DFT results

Calculations on C6H2I4 (space group P21/c) with rVV10 yield a mean distance from the I site to its first shell of neighbours of 2.133 Å.